Computed values

Compound	Symmetry	Method	Net moment [μB/atom]
tetragonal ZnMnSrP	P4/nmm, No. 129	r2SCAN	0.51